Calculated properties

Cs12O2Br5Cl3 [No. 155] was studied in DFT-r2SCAN, where its volume of the conventional unit cell (hexagonal axes) equals 2760 Å³ and its number of formula units Z equals 3. Within DFT-r2SCAN, CrCo [P4/mmm] is found to have a volume of the conventional unit cell of 23.76 Å³ and a number of atoms in the cell of 2. V2Sc2C3 [No. 12] was studied in r²SCAN+rVV10, where its volume of the conventional unit cell equals 170.7 Å³, its number of atoms in the cell equals 14 and its volume per atom equals 12.19 Å³. SnAu2Ga2 [No. 156] was studied in MACE-MPA-0 (machine-learned potential), where its volume of the conventional unit cell equals 110.1 Å³ and its number of atoms in the cell equals 5. zircon-type ZrSiO4 was studied in DFT-PBE, where its volume of the conventional unit cell equals 268.7 Å³ and its number of formula units Z equals 4. InBiO3 [No. 161] was studied in r²SCANh, where its volume of the conventional unit cell (hexagonal axes, Z = 6) equals 433.2 Å³. In2GaN3 [P3m1] was studied in GFN1-xTB (tight binding), where its volume of the conventional unit cell (Z = 1) equals 94.10 Å³. Au2Sc7Te2 [No. 44] was studied in DFT-HSE06, where its volume of the conventional unit cell equals 507.3 Å³ and its number of atoms in the cell equals 22. Sr5PtAg [P21/m] was studied in DFT-r2SCAN, where its volume of the conventional unit cell equals 560.3 Å³ and its number of formula units Z equals 2. C38H30S2 [No. 2] was studied in r²SCAN+rVV10, where its volume of the conventional unit cell (Z = 1) equals 662.9 Å³. Within DFT-PBEsol, Cd2Sn4S3Te3 [No. 10] is found to have a volume of the conventional unit cell of 316.8 Å³ and a number of atoms in the cell of 12. W6NbKS14 [No. 174] was studied in r²SCAN+rVV10, where its volume of the conventional unit cell (Z = 1) equals 501.4 Å³. NiCo3Si8 [No. 12] was studied in PET-OMat-S (machine-learned potential), where its volume of the conventional unit cell (24 atoms) equals 308.4 Å³. Tl2HfB2O6 [No. 166] was studied in DFT-r2SCAN, where its volume of the conventional unit cell (hexagonal axes, 33 atoms) equals 474.5 Å³. Within DFT-r2SCAN, Pd2CaGeSi [No. 107] is found to have a volume of the conventional unit cell of 179.9 Å³, a number of atoms in the cell of 10 and a volume per atom of 17.99 Å³. Within MACE-MPA-0+D3(BJ) (machine-learned potential), SnZrHf2S8 [No. 10] is found to have a volume of the conventional unit cell (Z = 1) of 264.1 Å³. Within r²SCAN+rVV10, InRbP [No. 12] is found to have a volume of the conventional unit cell (12 atoms) of 341.0 Å³. Within r²SCAN+U, NbGaCoO6 [No. 150] is found to have a volume of the conventional unit cell of 266.5 Å³, a number of atoms in the cell of 27 and a volume per atom of 9.870 Å³. Pt4Tl2P3I3 [P3m1] was studied in DFT-PBEsol, where its volume of the conventional unit cell (Z = 1) equals 275.2 Å³. Within DFT-r2SCAN, RbK2LiS2O8 [No. 164] is found to have a volume of the conventional unit cell (14 atoms) of 197.1 Å³. Within DFT-r2SCAN, In3Na [No. 221] is found to have a volume of the conventional unit cell (4 atoms) of 100.0 Å³. Bi2CdGa [No. 225] was studied in DFT-HSE06, where its volume of the conventional unit cell equals 424.8 Å³ and its number of formula units Z equals 4. FeHf2H2 [No. 139] was studied in DFT-r2SCAN, where its volume of the conventional unit cell equals 113.6 Å³, its number of atoms in the cell equals 10 and its volume per atom equals 11.36 Å³. Ca3Pt2Al2 [Pbcm] was studied in DFT-r2SCAN, where its volume of the conventional unit cell equals 642.6 Å³, its number of atoms in the cell equals 28 and its volume per atom equals 22.95 Å³.